formula; symmetry; case; functional; result
GeB3; Imma; -; r2SCAN shifted to the HSE06 gap; "computed onset above band gap 0.35 eV; onset of direct absorption at 10 per μm 2.99 eV; direct absorption at 589 nm 0.00 per μm; efficiency of an ideal solar cell 0.5 μm thick by direct absorption 8.6 %"
Nb3AsN; Pm-3m; -; rMS-RPBEl; density of states within about 0.2 eV of the Fermi level 0.352 states/eV per atom
Sr4HfO6; R-3c; -; HSE06; "electronic permittivity 3.51; refractive index 1.87; birefringence 0.047; reflectance below the gap 0.092; electronic polarisability 18.7 Å³ per formula unit"
NbS2Br2; C2/m; at T = 600 K; r2SCAN+rVV10; "lattice thermal conductivity (a) 2.8 W/(m K); lattice thermal conductivity (b) 3.8 W/(m K); lattice thermal conductivity (c) 0.80 W/(m K)"